First-principles data

Hf2Zr2CN3 (space group Pmmm) by PET-OMAD-S (machine-learned potential) => frequency of the lowest Γ-point optical mode (negative values denote imaginary frequencies) 105.3 cm⁻¹, mean linear thermal expansivity at room temperature 6.706 ppm/K, Grüneisen γ(300 K) 1.776, Cp(300 K) 156.16 J/(mol K), standard entropy at 298.15 K 159.12 J/(mol K)
NpAg3Se4 (space group C2/m) by DFT-r2SCAN => energy above the hull (EAH) 41 meV atom⁻¹, cohesive energy 3.56 eV per atom, Fermi-level density of states 0.33 per eV per atom, Sommerfeld parameter γ from the bare DOS at EF 6.24 mJ/(mol K²), density ρ 7.90 g/cc, energy of formation including the spin-orbit interaction -0.661 eV per atom
dihafnium sulfide (Hf2S) (space group P-3m1) by DFT-r2SCAN => standard entropy at 298.15 K 99.09 J/(mol K)
AlNiLa (space group P2_1/c) by DFT-r2SCAN => energy above the hull (EAH) 0.0 meV atom⁻¹, cohesive energy 4.59 eV per atom, Fermi-level density of states 0.38 per eV per atom, Sommerfeld parameter γ from the bare DOS at EF 2.70 mJ/(mol K²), density ρ 5.85 g/cc [expt.: AlNiLa (phase not stated): Sommerfeld coefficient = 1.899 mJ/(mol K²) (heat capacity)]
RuNi2La2 (space group C2/c) by DFT-r2SCAN => energy above the hull (EAH) 45 meV atom⁻¹, cohesive energy 4.92 eV per atom, Fermi-level density of states 0.89 per eV per atom, Sommerfeld parameter γ from the bare DOS at EF 10.45 mJ/(mol K²), density ρ 8.29 g/cc
BeTi3B5 (space group R32) by r2SCAN, harmonic, at constant volume => harmonic heat capacity at 298 K by r2SCAN 135.0 J/(mol K)
Y8Ru (space group P-62m) by DFT-r2SCAN => energy above the hull (EAH) 72 meV atom⁻¹, cohesive energy 4.42 eV per atom, Fermi-level density of states 0.86 per eV per atom, Sommerfeld parameter γ from the bare DOS at EF 18.18 mJ/(mol K²), density ρ 4.97 g/cc
Al3Ir2Fe (space group P4/mmm) by DFT-r2SCAN => energy above the hull (EAH) 40 meV atom⁻¹, cohesive energy 5.72 eV per atom, Fermi-level density of states 0.27 per eV per atom, Sommerfeld parameter γ from the bare DOS at EF 3.84 mJ/(mol K²), density ρ 11.32 g/cc, energy of formation including the spin-orbit interaction -0.750 eV per atom
NiSe2 (space group P-3m1), sheet, 3 layers by PBEsol+DMFT => Sommerfeld constant 4.608 mJ/(mol K²)
a-GeTeSe (atomic ratio Ge:Te:Se = 22:25:53) by r2SCAN+rVV10 (remark: a learned potential made the glass) => S_vib at room temperature 5.20 k_B per atom, zero-point energy (ZPE) 25.3 meV atom⁻¹
GaZnCo2Pt2Hf2 (space group P-4m2), ε = +2.25% along [110], all other strain components zero by PBEsol+DMFT => Sommerfeld constant 53.248 mJ/(mol K²)
VS3 (space group P-1), [100], [010] shear strain component = +1.5% by PBEsol+DMFT => Sommerfeld constant 15.388 mJ/(mol K²)